First-principles data

compound	space group	method	EPC constant λ	mean free path of electrons at 300 K [nm]
rock-salt TiC	Fm3̄m, #225	r2SCAN	0.204	23.24